Computed values

## Mg₃Na₆Se₁₂Si₄ in P2, no. 3
r²SCAN+rVV10 results
total spin moment: 0.00 μB per formula unit

## AlCrLu₂O₆ in P4/mmm, no. 123
mTASK results
remark: not the ground state
total spin moment: 3.0 μB per formula unit